Simulation summary

Crystal, Symmetry, Theory, Remark, Result
Sn3Mg4GeN8, P1, HSE06, -, cell volume V 212.4 Å³; number of formula units Z 1; volume per atom 13.28 Å³
PbGaZn2Li, I-4m2, PET-MAD-S 1.6 (machine-learned potential), -, cell volume V 215.6 Å³; number of formula units Z 2
ZrHfGeO6, P3m1, PBEsol, -, cell volume V (9 atoms) 91.72 Å³
Ni5IrTaTi, Pmm2, r2SCAN, -, cell volume V 98.10 Å³; number of atoms in the cell 8
Al2S3, R-3c, PBEsol, -, "cell volume V (hexagonal axes, Z = 6) 512.4 Å³"
Nb2VSn, Ama2, PET-MAD-S 1.6 (machine-learned potential), -, cell volume V (Z = 4) 280.0 Å³; volume per atom 17.50 Å³
NbAg24Sb7S32, Cm, r2SCANh, -, cell volume V (Z = 2) 3091 Å³; volume per atom 24.15 Å³
AlB2, P6/mmm, HISS, -, cell volume V 24.96 Å³; number of formula units Z 1
Pd4Pt7Sb, C2/m, r2SCAN, -, cell volume V 372.2 Å³; number of formula units Z 2; volume per atom 15.51 Å³
Pt3YP, I4mm, r2SCAN+SOC, -, cell volume V (Z = 2) 172.6 Å³; volume per atom 17.26 Å³
HfCu2Br6, R-3, PBEsol, -, cell volume V (hexagonal axes) 710.4 Å³; number of atoms in the cell 27
NiTc, P4/mmm, r2SCAN, -, cell volume V 24.90 Å³; number of atoms in the cell 2
Ba2AgCu, R3m, BEEF-vdW, -, "cell volume V (hexagonal axes, 12 atoms) 482.9 Å³; volume per atom 40.24 Å³"
Mg4ZnS4Te, I-4, MACE-MPA-0 (machine-learned potential), -, cell volume V (20 atoms) 488.2 Å³; volume per atom 24.41 Å³
Sn2CaTe3, Immm, PBEsol, doubtful: it relaxed to a cell whose proportions differ from the given one's by over 8%, cell volume V 377.4 Å³; number of atoms in the cell 12; volume per atom 31.45 Å³
Al4Pt2Mn, R-3m, PBEsol, -, cell volume V (hexagonal axes) 311.4 Å³; number of formula units Z 3
Chevrel-phase AgMo6S8, -, GFN1-xTB (tight binding), -, cell volume V (hexagonal axes) 856.8 Å³; number of formula units Z 3
PtZr2Si2, Immm, SevenNet-0 (machine-learned potential), -, cell volume V 171.6 Å³; number of formula units Z 2
α-As, -, RPBE, it relaxed far from the starting structure, cell volume V (hexagonal axes) 248.3 Å³; number of atoms in the cell 6
Hf4SiN2, Cmcm, r2SCAN, -, cell volume V 410.8 Å³; number of formula units Z 4; volume per atom 14.67 Å³
PNbO4, Cmmm, MACE-MPA-0+D3(BJ) (machine-learned potential), -, cell volume V (Z = 2) 120.6 Å³
MnCs2GeBr6, Fm-3m, r2SCAN+U+rVV10, -, cell volume V (40 atoms) 1288 Å³
cubic BaTiO3, Pm-3m, PBEsol, -, cell volume V 63.86 Å³; number of formula units Z 1
AgKTe2, P4/mbm, HSEsol, -, cell volume V 264.2 Å³; number of formula units Z 2; volume per atom 33.02 Å³